DFT results

1. Nb$_2$C (P-3m1, #164): GGA-PBEsol conventional cell volume 41.38 Å³, number of atoms in the cell 3
2. KMnF3 (I4/mcm): PET-OMat-S+D3(BJ) (machine-learned potential) (remark: not the ground state) conventional cell volume (Z = 4) 300.9 Å³, volume per atom 15.05 Å³
3. Ac$_2$GdLaO$_6$ (C2/m, #12): r²SCAN unit cell volume 676.4 Å³, number of atoms in the cell 40
4. SnIrZr$_2$ (P2$_1$/c, #14): r²SCAN unit cell volume 337.1 Å³, number of formula units Z 4, volume per atom 21.07 Å³
5. Sr$_3$Si$_2$As$_4$ (C2/c, #15): r2SCAN+rVV10 unit-cell volume 962.3 Å³, number of formula units Z 4
6. Be$_5$CaP$_4$ (P-3m1, #164): GGA-PBEsol volume of the conventional unit cell (10 atoms) 137.9 Å³
7. InPtPd$_6$ (C2/m, #12): r²SCAN unit cell volume (Z = 2) 247.2 Å³, volume per atom 15.45 Å³
8. InGaTa$_4$C$_2$ (P-6m2, #187): PET-OMat-S (machine-learned potential) unit cell volume 121.0 Å³, number of formula units Z 1
9. KNaRb$_2$H$_4$ (Cmmm, #65): r2SCAN+D3(BJ)-ATM+SOC unit cell volume (16 atoms) 359.7 Å³
10. CdPdCs$_2$H$_6$ (Fm-3m, #225): r²SCAN unit cell volume 732.0 Å³, number of formula units Z 4
11. CdMgSe$_2$ (P4/mmm, #123): HSE cell volume 87.48 Å³, number of formula units Z 1, volume per atom 21.87 Å³
12. Zn$_2$BeS$_2$Se (P3m1, #156): GGA-PBE conventional cell volume (6 atoms) 116.1 Å³, volume per atom 19.35 Å³